First-principles data

orthorhombic V₁₂Pt₃As (Pmmm) was studied in r2SCAN, where its principal EFG component Vzz at the As site equals 1.69 ×10²¹ V/m², its EFG asymmetry parameter η at the As site equals 0.91, its magnitude of CQ(As) equals 12.7 MHz and its highest nuclear quadrupole resonance frequency of arsenic equals 7.16 MHz.

Within r2SCAN, orthorhombic PtSb₂ (Pnnm) is found to have a principal EFG component Vzz at the Sb site of 8.76 ×10²¹ V/m², an EFG asymmetry parameter η at the Sb site of 0.23, a magnitude of CQ(Sb) of 115 MHz and a highest nuclear quadrupole resonance frequency of antimony of 34.1 MHz.

Within r2SCAN, orthorhombic Ta₆VMn₅ (Cmmm) is found to have a principal EFG component Vzz at the V site of -0.35 ×10²¹ V/m², an EFG asymmetry parameter η at the V site of 0.96, a magnitude of CQ(V) of 0.440 MHz and a highest nuclear quadrupole resonance frequency of vanadium of 0.085 MHz.

Within r2SCAN, orthorhombic Mg₂AgZn (Pmmm) is found to have a principal EFG component Vzz at the Mg site of 0.03 ×10²¹ V/m², a principal EFG component Vzz at the Ag site of -0.32 ×10²¹ V/m², an EFG asymmetry parameter η at the Ag site of 0.49, a principal EFG component Vzz at the Zn site of -0.34 ×10²¹ V/m², an EFG asymmetry parameter η at the Zn site of 0.22 and a magnitude of CQ(Zn) of 1.02 MHz.

Within r2SCAN+U, orthorhombic LaNiO₃ (Pnma) is found to have a principal EFG component Vzz at the La site of -7.61 ×10²¹ V/m², an EFG asymmetry parameter η at the La site of 0.52, a magnitude of CQ(La) of 37.9 MHz and a highest nuclear quadrupole resonance frequency of lanthanum of 7.89 MHz.

hexagonal Zr₃Ti₃NiAs₂ (P6̄2m) was studied in r2SCAN, where its principal EFG component Vzz at the Zr site equals -5.34 ×10²¹ V/m², its EFG asymmetry parameter η at the Zr site equals 0.51, its magnitude of CQ(Zr) equals 22.7 MHz, its highest nuclear quadrupole resonance frequency of zirconium equals 6.52 MHz, its principal EFG component Vzz at the Ti site equals 1.68 ×10²¹ V/m² and its EFG asymmetry parameter η at the Ti site equals 0.79.

BaPd4Ag2 (I4/mmm) was studied in r2SCAN, where its principal EFG component Vzz at the Ba site equals -3.81 ×10²¹ V/m², its EFG asymmetry parameter η at the Ba site equals 0.00, its magnitude of CQ(Ba) equals 21.7 MHz, its highest nuclear quadrupole resonance frequency of barium equals 10.9 MHz, its principal EFG component Vzz at the Pd site equals -5.63 ×10²¹ V/m² and its EFG asymmetry parameter η at the Pd site equals 0.88.

Within r2SCAN+rVV10, NaTl2GaI4 (P2/m) is found to have a principal EFG component Vzz at the Na site of 0.08 ×10²¹ V/m², an EFG asymmetry parameter η at the Na site of 0.13, a magnitude of CQ(Na) of 0.200 MHz, a highest nuclear quadrupole resonance frequency of sodium of 0.100 MHz, a principal EFG component Vzz at the Ga site of 0.28 ×10²¹ V/m² and an EFG asymmetry parameter η at the Ga site of 0.17.

tetragonal SrInAlTe₄ (P4/nbm) was studied in r2SCAN+rVV10, where its principal EFG component Vzz at the Sr site equals 2.23 ×10²¹ V/m², its EFG asymmetry parameter η at the Sr site equals 0.00, its magnitude of CQ(Sr) equals 16.5 MHz, its highest nuclear quadrupole resonance frequency of strontium equals 2.74 MHz, its principal EFG component Vzz at the In site equals -3.42 ×10²¹ V/m² and its EFG asymmetry parameter η at the In site equals 0.00.

Rb2SnBrCl5 (I4mm) was studied in r2SCAN+rVV10, where its principal EFG component Vzz at the Rb site equals -0.50 ×10²¹ V/m², its EFG asymmetry parameter η at the Rb site equals 0.00, its magnitude of CQ(Rb) equals 1.61 MHz, its highest nuclear quadrupole resonance frequency of rubidium equals 0.804 MHz, its principal EFG component Vzz at the Sn site equals -0.38 ×10²¹ V/m² and its EFG asymmetry parameter η at the Sn site equals 0.00.

Within r2SCAN, orthorhombic Sc₂HfNiIr₂Al₃ (Amm2) is found to have a principal EFG component Vzz at the Sc site of 2.47 ×10²¹ V/m², an EFG asymmetry parameter η at the Sc site of 0.35, a magnitude of CQ(Sc) of 13.2 MHz and a highest nuclear quadrupole resonance frequency of scandium of 2.78 MHz.

FeGeF6 (P-1) was studied in r2SCAN+U, where its principal EFG component Vzz at the Fe site equals 20.5 ×10²¹ V/m², its EFG asymmetry parameter η at the Fe site equals 0.07, its principal EFG component Vzz at the Ge site equals 1.63 ×10²¹ V/m², its EFG asymmetry parameter η at the Ge site equals 0.68, its magnitude of CQ(Ge) equals 7.73 MHz and its highest nuclear quadrupole resonance frequency of germanium equals 1.24 MHz.